Q: What does DFT (PBE) give for AlBiSiO₅ (C2/c, monoclinic)?
A: The density is 6.16 g/cm3, the formation energy ΔE_cp relative to the most competing phases is 43 meV per atom and the crystal binding energy relative to isolated atoms is 5.61 eV atom⁻¹.

Q: What does r²SCAN+rVV10 give for NdInS2 (R-3m) (no spin)?
A: The density is 4.94 g/cm3.

Task: estimate the r2SCAN meta-GGA result for Fe₄SrKP₄ (Cmmm, orthorhombic).
Answer: density 4.29 g/cm3, formation energy ΔE_cp relative to the most competing phases 11 meV per atom, crystal binding energy relative to isolated atoms 4.11 eV atom⁻¹ and density of states at the Fermi level 0.67 per eV per atom

Q: What does r²SCAN+rVV10 give for In₄Ge₃Se₅I₂ (P3m1, trigonal)?
A: The density is 5.42 g/cm3, the formation energy ΔE_cp relative to the most competing phases is 39 meV per atom and the crystal binding energy relative to isolated atoms is 3.28 eV atom⁻¹.

Task: estimate the r2SCAN meta-GGA result for RbMoO3F (P21).
Answer: density 4.14 g/cm3, formation energy ΔE_cp relative to the most competing phases 0 meV per atom and crystal binding energy relative to isolated atoms 5.06 eV atom⁻¹

Q: What does DFT (PBEsol) give for HgMgSe₂ (P3m1, trigonal)?
A: The density is 5.761 g/cm3, the mean nearest-neighbour distance is 2.602 Å, the unit-cell edge length a is 4.292 Å, the c lattice constant is 6.919 Å and the average distance from the Hg site to its 4 nearest neighbors is 2.652 Å.

Task: estimate the r2SCAN meta-GGA result for Nd2ZnO4 (Pmm2).
Answer: density 6.95 g/cm3 and formation energy ΔE_cp relative to the most competing phases 139 meV per atom

Q: What does r²SCAN+rVV10 give for Pr₂Li₇C (P2/m, monoclinic)?
A: The density is 2.49 g/cm3, the formation energy ΔE_cp relative to the most competing phases is 27 meV per atom and the density of states at the Fermi level is 0.50 per eV per atom.

Q: What does r2SCAN meta-GGA give for GaIr₃YSi (Imma, orthorhombic)?
A: The density is 12.74 g/cm3, the formation energy ΔE_cp relative to the most competing phases is 16 meV per atom, the crystal binding energy relative to isolated atoms is 6.39 eV atom⁻¹ and the density of states at the Fermi level is 0.37 per eV per atom.

Q: What does DFT (PBE) give for MgTeO₃ (P2₁/c, monoclinic)?
A: The density is 4.40 g/cm3, the formation energy ΔE_cp relative to the most competing phases is 13 meV per atom and the crystal binding energy relative to isolated atoms is 4.38 eV atom⁻¹.

Task: estimate the r2SCAN meta-GGA result for OsRe₂Ti (F4̄3m, cubic) (non-spin-polarized).
Answer: density 17.23 g/cm3, crystal binding energy relative to isolated atoms 7.12 eV atom⁻¹ and density of states at the Fermi level 0.89 per eV per atom

Task: estimate the r²SCAN+rVV10 result for CuCaGe₂O₆ (C2/c, monoclinic).
Answer: density 4.87 g/cm3, formation energy ΔE_cp relative to the most competing phases 58 meV per atom and crystal binding energy relative to isolated atoms 5.14 eV atom⁻¹

Q: What does DFT (PBE) give for CsInS2 (I-4)?
A: The density is 3.93 g/cm3, the formation energy ΔE_cp relative to the most competing phases is 63 meV per atom and the crystal binding energy relative to isolated atoms is 3.21 eV atom⁻¹.

Q: What does r2SCAN meta-GGA give for L12 CuNi₃?
A: The density is 9.30 g/cm3, the formation energy ΔE_cp relative to the most competing phases is 54 meV per atom, the crystal binding energy relative to isolated atoms is 4.41 eV atom⁻¹ and the density of states at the Fermi level is 0.83 per eV per atom.

As measured, ZnK2O2 (Ibam) has a density of 3.36 g/cm³ (orthorhombic).
Task: estimate the r2SCAN meta-GGA result for ZnK₂O₂ (Ibam, orthorhombic).
Answer: density 3.49 g/cm3, formation energy ΔE_cp relative to the most competing phases -18 meV per atom and crystal binding energy relative to isolated atoms 3.25 eV atom⁻¹

Task: estimate the r2SCAN meta-GGA result for TaCuRb₂Se₄ (Fddd, orthorhombic).
Answer: density 4.81 g/cm3, formation energy ΔE_cp relative to the most competing phases -148 meV per atom and crystal binding energy relative to isolated atoms 4.07 eV atom⁻¹

Task: estimate the r²SCAN+rVV10 result for NbLi₄Se₂Cl₃ (R3̄m, rhombohedral).
Answer: density 3.78 g/cm3, formation energy ΔE_cp relative to the most competing phases 11 meV per atom and crystal binding energy relative to isolated atoms 4.03 eV atom⁻¹

Task: estimate the r2SCAN meta-GGA result for GaZn₂Nb (P4₂/mmc, tetragonal).
Answer: density 8.14 g/cm3, crystal binding energy relative to isolated atoms 3.37 eV atom⁻¹ and density of states at the Fermi level 0.211 per eV per atom

Task: estimate the r²SCAN+U result for RuNi₂Na₃O₆ (C2/m, monoclinic).
Answer: density 5.06 g/cm3 and formation energy ΔE_cp relative to the most competing phases -21 meV per atom

Q: What does r2SCAN meta-GGA give for Ni₂ZrSi₂ (I4/mmm, tetragonal)?
A: The density is 6.48 g/cm3, the crystal binding energy relative to isolated atoms is 5.71 eV atom⁻¹ and the density of states at the Fermi level is 0.51 per eV per atom.

Q: What does r2SCAN meta-GGA give for Au₄Sc₄Ba (P4/nmm, tetragonal)?
A: The density is 8.90 g/cm3, the formation energy ΔE_cp relative to the most competing phases is 44 meV per atom, the crystal binding energy relative to isolated atoms is 4.29 eV atom⁻¹ and the density of states at the Fermi level is 0.81 per eV per atom.

Task: estimate the r²SCAN+rVV10 result for Pb₂GeI₂Cl₄ (I4/mmm, tetragonal).
Answer: density 5.82 g/cm3 and crystal binding energy relative to isolated atoms 3.03 eV atom⁻¹

Task: estimate the r2SCAN meta-GGA result for CsV2Se2F (P4/mmm).
Answer: density 4.94 g/cm3, formation energy ΔE_cp relative to the most competing phases 4 meV per atom and crystal binding energy relative to isolated atoms 4.32 eV atom⁻¹

Q: What does r2SCAN meta-GGA give for Rh₃Na₂Se₆ (C2/m, monoclinic)?
A: The density is 5.72 g/cm3, the crystal binding energy relative to isolated atoms is 3.77 eV atom⁻¹ and the density of states at the Fermi level is 0.86 per eV per atom.

Task: estimate the DFT (PBE) result for AlBO₃ (C2/c, monoclinic) (non-spin-polarized).
Answer: density 3.70 g/cm3 and crystal binding energy relative to isolated atoms 6.45 eV atom⁻¹

Q: What does r2SCAN meta-GGA give for InCuY (P6̄2m, hexagonal)?
A: The density is 7.07 g/cm3, the formation energy ΔE_cp relative to the most competing phases is -34 meV per atom, the crystal binding energy relative to isolated atoms is 3.97 eV atom⁻¹ and the density of states at the Fermi level is 0.45 per eV per atom.

In experiments on unstrained Ir (Fm-3m), the density is 22.6 g/cm³ (300 K).
Q: What does DFT (PBEsol) give for Ir (biaxial ε_∥ = +1.5%, (001) plane)?
A: The density is 22.33 g/cm3, the mean nearest-neighbour distance is 2.712 Å, the distance from iridium to the closest atom in its first coordination shell is 2.712 Å, the longest Ir bond length in the first coordination shell is 2.749 Å and the out-of-plane strain ε_⊥ for the (001) orientation is -1.217 %.

Task: estimate the DFT (PBE) result for SiNH (Pca21).
Answer: density 1.67 g/cm3, formation energy ΔE_cp relative to the most competing phases 0 meV per atom and crystal binding energy relative to isolated atoms 4.65 eV atom⁻¹

Q: What does r2SCAN meta-GGA give for Lu₃SiC (Pm3̄m, cubic)?
A: The density is 9.45 g/cm3, the crystal binding energy relative to isolated atoms is 5.66 eV atom⁻¹ and the density of states at the Fermi level is 0.39 per eV per atom.

Q: What does DFT (PBE) give for Be₃Cu₂S₄ (P4̄3m, cubic)?
A: The density is 3.43 g/cm3, the formation energy ΔE_cp relative to the most competing phases is 188 meV per atom and the crystal binding energy relative to isolated atoms is 3.96 eV atom⁻¹.

Task: estimate the r²SCAN+U result for FeSm₂SbO₇ (Imma, orthorhombic).
Answer: density 7.02 g/cm3 and formation energy ΔE_cp relative to the most competing phases -5 meV per atom

When Lu2O2S (P-3m1) is measured, the density is 8.9 g/cm³.
Task: estimate the DFT (PBE) result for Lu₂O₂S (P3̄m1, trigonal).
Answer: density 8.77 g/cm3, formation energy ΔE_cp relative to the most competing phases -82 meV per atom and crystal binding energy relative to isolated atoms 6.64 eV atom⁻¹